DFT results

Crystal & Space group & Case & Theory & Result & experimental value \\
\hline
Mn$_{3}$Fe & Pmmm & - & r²SCAN+DMFT at 600 K with a fixed double counting, paramagnetic & calculated paramagnetic-phase band gap from dynamical mean-field theory 0.0 eV; largest instantaneous local magnetic moment along one axis from DMFT 3.09 μ_B; long-time local moment from DMFT 2.59 μ_B & - \\
TiW$_{2}$N$_{3}$ & Cm & - & SevenNet-0 (machine-learned potential) & V/N 10.3 Å^3/atom & - \\
RbLiMnSe$_{2}$ & I-4m2 & - & DFT (r2SCAN) & Néel point 169 K; mean-field ordering temperature 404 K; asymptotic Curie temperature -388 K; width of the magnon spectrum 45 meV; highest magnon speed 20 km/s & - \\
ordered AgIn$_{0.5}$Al$_{0.5}$ & P4/mmm & - & DFT (r2SCAN) & plasma energy ħω_p 8.24 eV; square root of the mean-square Fermi velocity 13.0 ×10⁵ m/s; ρ$_{0λ}$ product 9.61 ×10⁻¹⁶ Ω m²; plasma frequency along the direction where it is lowest 7.23 eV; maximum plasma energy ħω_p 8.71 eV; best-axis ρλ 8.61 ×10⁻¹⁶ Ω m² & - \\
rhombohedral Sb2Te3 & R-3m & - & r²SCAN+rVV10 & density 6.33 g/cc; energy relative to competing phases -36 meV per atom; energy of cohesion 2.75 eV atom⁻¹ & density 6.57 g/cm³, cohesive energy 2.53 eV per atom (heats of formation) \\
TiNi$_{2}$Au & Pmmn & - & DFT (r2SCAN) & D(E$_{F}$) 0.56 per eV per atom & - \\
NbPdAuZn & P4mm & - & DFT (r2SCAN) & orbital-resolved DOS at E$_{F}$ for Nb 4d (eV⁻¹ per Nb atom) 1.12; orbital-resolved DOS at E$_{F}$ for Pd 4d (eV⁻¹ per Pd atom) 0.21; orbital-resolved DOS at E$_{F}$ for Au 5d (eV⁻¹ per Au atom) 0.12; orbital-resolved DOS at E$_{F}$ for Zn 3d (eV⁻¹ per Zn atom) 0.006 & - \\
C$_{22}$H$_{10}$F$_{6}$ & P2$_{1}$/c & - & r²SCAN+rVV10 & E$_{hull}$ 274 meV per atom; energy of cohesion 5.51 eV atom⁻¹; density 1.69 g/cc & - \\
PtAsO$_{2}$F$_{6}$ & Cmmm & - & rVV10 & net magnetization 0.10 Bohr magnetons per atom & - \\
chalcopyrite-type zinc silicon phosphide & - & zinc vacancy defect (VZn) & hybrid DFT (HSE06) & (-1/-2) thermodynamic transition level above the valence band edge 0.75 eV; (-1/-2) thermodynamic transition level below the conduction band edge 1.24 eV & - \\
K$_{2}$CuSbCl$_{6}$ & P1 & - & r²SCAN+rVV10 & E$_{hull}$ 38 meV per atom; energy of cohesion 3.14 eV atom⁻¹; density 2.85 g/cc; formation energy with SOC -1.474 eV atom⁻¹ & - \\
ScZr4N & C2/c & - & DFT (r2SCAN) & ρ$_{ph}$(300 K) along the best-conducting direction (r2SCAN, SOC-corrected where applicable) 113.13 uOhm cm & - \\
BaHoIO$_{6}$ & P312 & - & DFT (r2SCAN) & conduction-band density-of-states effective mass 0.60 m_e; CB effective density of states at 300 K 1.2e+19 per cm³; energy separation between the two lowest conduction bands 3.77 eV & - \\
V$_{3}$Se$_{2}$ & I4/mmm & - & r²SCAN+rVV10 & shear modulus 44 GPa; modulus of elasticity in tension 106 GPa & - \\
ScZn$_{2}$Si & P4/mmm & - & DFT (r2SCAN) & magnitude of C$_{Q}$(Zn) 7.90 MHz; highest nuclear quadrupole resonance frequency of zinc 2.19 MHz; main component V$_{zz}$ of the EFG tensor at Si 5.34 ×10²¹ V/m²; EFG asymmetry parameter η at the Si site 0.00 & - \\
La2Pd2Pt5Sb & P4/mbm & - & DFT (r2SCAN) & plasma energy ħω_p 2.30 eV; square root of the mean-square Fermi velocity 3.63 ×10⁵ m/s; ρ$_{0λ}$ product 37.1 ×10⁻¹⁶ Ω m²; plasma frequency along the direction where it is lowest 2.19 eV; maximum plasma energy ħω_p 2.49 eV; best-axis ρλ 31.7 ×10⁻¹⁶ Ω m² & - \\
Mg$_{2}$HgTe$_{3}$ & P3m1 & - & r²SCAN+rVV10 & formation enthalpy -0.73 eV atom⁻¹ & - \\
Cd0.114Zn0.886Se & F-43m & random alloy & hybrid DFT (HSE06) & calculated band gap including spin-orbit coupling 2.21 eV; calculated bandgap bowing coefficient b 0.45 eV & - \\
Cs$_{4}$Rb$_{3}$KBr$_{8}$ & R-3m & - & r²SCAN+rVV10 & E$_{hull}$ 28 meV per atom; energy of cohesion 3.14 eV atom⁻¹; density 3.56 g/cc & - \\
Ni$_{7}$Ge & Fm-3m & (001) biaxial strain, ε = +3.6% & optB88-vdW & net magnetization 0.30 Bohr magnetons per atom & - \\
KSrPtO$_{3}$ & C2/m & - & hybrid DFT (HSE06) & largest sphere-integrated Pt moment magnitude 0.42 μ_B; largest sphere-integrated O moment magnitude 0.26 μ_B & - \\
Sc2Ni2Cu & C2/c & - & DFT (r2SCAN) & resistivity × MFP, worst axis 32.3 ×10⁻¹⁶ Ω m² & - \\
Im-3m Na(100) on P4/mmm BaNb4O6(001) & - & - & r²SCAN+rVV10 & work of separation W$_{sep}$ 1.34 J/m²; shortest distance across the interface 2.46 Å; contact potential -0.482 eV & - \\
Ba$_{2}$MgAg$_{7}$ & P-4m2 & - & DFT (r2SCAN) & mean Bader basin volume V$_{Bader}$ of Ba 28.3 Å³; mean Bader basin volume V$_{Bader}$ of Mg 10.1 Å³; mean Bader basin volume V$_{Bader}$ of Ag 26.5 Å³ & - \\
La$_{5}$In$_{2}$Te$_{2}$ & Cmce & - & r²SCAN+rVV10 & bulk modulus B 49 GPa & - \\
SrIrP & P2$_{1}$3 & - & PBEsol + SOC & electron-phonon resistivity at 300 K 52.0 uOhm cm & - \\
wurtsalt ZnZrN$_{2}$ & P3m1 & - & hybrid DFT (HSE06) & calculated minimum vertical gap between the valence and conduction bands 3.96 eV; calculated band gap including spin-orbit coupling 3.23 eV; density 6.26 g/cc; energy relative to competing phases -38 meV per atom & - \\
BaCa$_{3}$Pt & I4mm & - & r²SCAN+rVV10 & bare conduction-electron plasma energy E$_{p}$ 1.40 eV; energy of the lowest plasmon mode 4.82 eV; width of the transparent region above the plasmon frequency 0.00 eV; localized surface plasmon resonance quality factor −ε$_{1}$/ε$_{2}$ at 633 nm 0.90; solar-weighted absorptance of an optically thick sample 40 %; light transmittance τ$_{v}$ of a 10 nm layer 50 % & - \\
LaSnGe2 & P4/mmm & - & DFT (r2SCAN) & reflectance at 450 nm 67 %; reflectance at 550 nm 70 %; reflectance at 633 nm 73 %; reflectance at 650 nm 73 % & - \\
Li$_{2}$PbCeSe$_{4}$ & P2/m & - & DFT (r2SCAN) & formation enthalpy -1.38 eV atom⁻¹ & - \\
YTiNbO$_{6}$ & P2$_{1}$/c & - & DFT (r2SCAN) & E$_{hull}$ 7 meV per atom; energy of cohesion 7.00 eV atom⁻¹; density 5.12 g/cc & - \\
VRuCo$_{2}$ & P4/mmm & - & hybrid DFT (HSE06) & Debye temperature from elastic wave velocities 595.5 K & - \\